DFT results

Compound & Space group & System & Functional & Remark & Energy of formation [eV per atom] & experiment \\
\hline
SrIrGe3 & I4mm & - & r²SCAN+SOC & doubtful: it includes the strain energy of another functional's geometry & -0.6 & - \\
Rh9 Ta2 Zr1 & P$\bar{3}$m1 & - & mBEEF & - & -0.7 & - \\
CuGaTe0.208S1.792 & I-42d & random alloy & r²SCAN+rVV10 & - & -0.7 & - \\
Cu$_{0.254}$Au$_{0.746}$ & Fm$\bar{3}$m & random substitutional alloy & r²SCAN & - & 0.0 & - \\
Ag3Cd2In & P2/c & - & r²SCAN & - & -0.1 & - \\
C4 Nb1 Ta2 W1 & R3m & - & HSE & doubtful: it includes the strain energy of another functional's geometry & -0.5 & - \\
antifluorite K$_2$Se & - & - & HSEsol & - & -1.2 & formation enthalpy -372.6 kJ/mol \\
KNiPdBr6 & C2 & - & r²SCAN+U+rVV10 & - & -0.8 & - \\
Be2 Cd1 Hg1 Te4 & I$\bar{4}$2m & - & PET-OMat-S (machine-learned potential) & - & -0.3 & - \\
Cd1 Cs1 H4 K1 & Cmcm & - & r²SCAN & - & -0.2 & - \\
F6 Li1 Os1 & P312 & - & BLYP & doubtful: it includes the strain energy of another functional's geometry & -2.3 & - \\
Cr1 Mo2 N4 W1 & P3m1 & - & LDA & doubtful: it includes the strain energy of another functional's geometry & -0.8 & - \\
Ba1 Mg1 Sc1 & Imma & - & HSE & doubtful: it includes the strain energy of another functional's geometry & 0.1 & - \\
Pu1 Te4 Tl2 Zn2 & C2/m & - & r²SCAN+rVV10 & - & -0.6 & - \\
CaCoGe & P4/nmm & - & GGA-PBEsol & - & -0.5 & - \\
In1 Mg8 Ni2 & C2/m & - & r²SCAN & - & -0.1 & - \\
Mg1 Ni2 O4 & I4$_1$/amd & - & r²SCAN & - & -1.6 & - \\
Cu12 Ni1 Pd3 & P4/mmm & - & r²SCAN & - & -0.1 & - \\
C1 Sb1 Sc2 & R$\bar{3}$m & - & r²SCAN & - & -0.9 & - \\
O6 Pb1 U1 Zr1 & P$\bar{3}$1c & - & r²SCAN & - & -2.9 & - \\
Br6 Ca1 Sr2 & R$\bar{3}$m & - & SOGGA & doubtful: it includes the strain energy of another functional's geometry & -2.2 & - \\
RbTlTe5 & Cm & - & r²SCAN+rVV10 & - & -0.4 & - \\
Fe1 Mg1 Mn1 S3 & P4/nmm & - & r²SCAN+rVV10 & - & -1.1 & - \\
As2 Ga3 In1 N2 & Cmm2 & - & GGA-PBEsol & - & -0.1 & - \\
Br4 Cd1 Li2 & P$\bar{4}$2m & - & r²SCAN & - & -1.5 & - \\
Cd1 Mg2 Se2 Te1 & Cmc2$_1$ & - & PET-OMAD-S (machine-learned potential) & - & -0.9 & - \\
As2 In4 P1 Sb1 & P$\bar{4}$m2 & - & MS-B86bl & - & -0.2 & - \\
F6 Li1 Mn1 Sc1 & P$\bar{3}$1c & - & r²SCAN+U & - & -3.6 & - \\
Ag1 Br2 S1 Sb1 & Cmcm & - & r²SCAN+rVV10 & - & -0.5 & - \\
Au3 Cr1 Ti4 & P4/mmm & - & r²SCAN & - & -0.3 & - \\
TaNbCo4Al2 & P4/mmm & - & GGA-PBEsol & - & -0.5 & - \\
Sr3ZnAl3Si2 & P-62m & - & TM & - & -0.3 & - \\